Task: estimate the r²SCAN+U result for NbVF7 (space group R3).
Answer: density 3.85 g/cm³

Q: What does r²SCAN+rVV10 give for BaMnSbAs (space group Imm2)?
A: The density is 5.85 g/cm³, the energy above competing phases is 14 meV/atom and the cohesive energy is 3.83 eV/atom.